DFT results

Ni4Au2Cu2Ag [Cm] | DFT (PBEsol) (remark: another spin order may be lower) | net magnetic moment per formula unit 0.90 μB
ZnBeSe2 [Pmc21] | hybrid DFT (HSE06) | total spin moment per formula unit 0.00 μB
RhCo₄ [I4/m] | BEEF-vdW | total spin moment 7.77 μB/formula unit
Mn₅VO₁₂ [C2/m] | r²SCAN+U+rVV10 | net magnetic moment per formula unit 16.00 μB
HoTlS2 [R-3m] | DFT (r2SCAN) (remark: not the ground state) | net moment per formula unit 4.0 μB
YRu₃P₄ [Cmcm] | r²SCAN+rVV10 | net magnetic moment 0.00 μB/formula unit
Ca3Fe2Ge4O14 [P321] | PBE+U | net moment 0.00 μB/formula unit
AgMnF₃ [Pnma] | DFT (r2SCAN) | net magnetic moment 0.00 μB/formula unit
Hf₄Fe₃Co [Pmmm] | WC (remark: another spin order may be lower) | net magnetic moment 1.11 μB/formula unit
Co₇Cu [Fm3̄m] | LDA (VWN) (remark: another spin order may be lower) | magnetic moment 11.18 μB/formula unit
GdGaO₃ [C2/m] | DFT (r2SCAN) (remark: another spin order may be lower) | total spin moment 7.0 μB per formula unit
Pr₇HfNi₈Bi₈ [F4̄3m] | hybrid DFT (HSE06) (remark: 4f moments left out) | magnetic moment 0.00 μB per formula unit